GGA-PBEsol predicts that a tantalum-on-zirconium substitution (7-fold site) in Zr3CoSi3 in C2/m (sublattice concentration 1/18) has an average DOS within approximately ±0.4 eV of the Fermi level of 0.545 states/eV per atom.
HSE06 gives a strontium vacancy defect in Sr2Al6O11 in Pnnm (Wyckoff site 4g, x = 0.04, y = 0.15, z = 0) (remark: further charges may be stable) a ZPL (e⁻ capture at q = -1) of 5.07 eV, a relaxation energy for electron capture in charge state -1 of 1.62 eV, an average phonon energy for electron capture in charge state -1 of 74 meV, a lower bound on the Huang–Rhys factor S for electron capture in charge state -1 of 21.9, a classical barrier for nonradiative electron capture in the -1 charge state of 1.84 eV and an emission peak energy for radiative electron capture in charge state -1 of 3.45 eV.
r2SCAN+rVV10 gives TiSe(10-10)/LaZn(110) a work of separation (WoS) of 1.47 J/m², a shortest film–substrate distance of 2.78 Å and a contact potential difference (CPD) of 0.86 eV.
r2SCAN+rVV10 predicts that Y4AsTe2Se in P2/m has an Y 4d partial density of states at the Fermi level per eV per Y atom of 0.63, an As 4s partial density of states at the Fermi level per eV per As atom of 0.006, an As 4p partial density of states at the Fermi level per eV per As atom of 0.054, a Te 5s partial density of states at the Fermi level per eV per Te atom of 0.004, a Te 5p partial density of states at the Fermi level per eV per Te atom of 0.077 and a Se 4p partial density of states at the Fermi level per eV per Se atom of 0.045.
r2SCAN+rVV10 predicts that Pa-3 MgTe2(110) on Pnma SrV2O6(001) has a work of separation (WoS) of 0.47 J/m², a shortest film–substrate distance of 2.01 Å and an interface dipole Δ of 0.56 eV.
HSE06 predicts that GeZrO3 in P4mm has a photon energy at which the absorption coefficient reaches 10 μm⁻¹ of 4.456 eV, a reflectance R at λ = 589 nm of 14.86 %, a n(589 nm) of 2.255, an Im(ñ) at 589 nm of 0.000, a n(193 nm) of 2.627 and an Im(ñ) at 193 nm of 0.999.
r2SCAN+rVV10 predicts that Ba4Se3S in Pmmm has an electron effective mass me* along the b direction of 0.42 mₑ, an a-axis electron effective mass of 0.43 mₑ and an electron effective mass along the c axis of 0.44 mₑ.
r²SCAN gives a (100) slab of YCu4Au in F-43m (terminated by half a layer of Cu over Y) an E_vac − EF of 3.6 eV.